PbGe8Si3 in P3m1 / LDA / calculated band gap E_g 0.00 eV
amorphous Al-La-O (cation ratio Al:La = 75:25) / r²SCAN+rVV10 (remark: a learned potential made the glass) / ρ 4.18 g/cm3
Mg-Rh-Au compound MgRhAu2 in P4/mmm / r²SCAN / heat of formation -0.36 eV atom⁻¹
monoclinic HgCdO2 (11-1)/monoclinic SrNb2O6 (011) interface / r²SCAN+rVV10 / work per unit area to separate the interface into two free surfaces 0.76 J m⁻² / closest atomic contact across the interface 2.12 Å / interface dipole barrier 0.31 eV
Au2TlAl3 in R-3m / r²SCAN / heat of formation -0.33 eV atom⁻¹
Sr8V6O19 in C2 / r²SCAN+U / density-of-states mass of conduction electrons 5.6 m₀ / conduction band effective density of states N_c at 300 K 3.3e+20 cm^-3 / ΔE to next CB (same spin) 0.06 eV / ΔE from CBM to opposite-spin CBM 0.13 eV / hole mass 2.4 m₀ / DOS effective mass m*_DOS (holes) 1.9 m₀
Y-Co-Al compound YCoAl2 in Cmcm / PBEsol+DMFT / calculated band gap E_g 0.00 eV
SbAsTe3 in Pm, 50% unlike-species pairs, Pm ordering / Hartree-Fock (remark: doubtful: it includes the strain energy of another functional's geometry) / energy relative to the P21/m ordering -13.15 meV per atom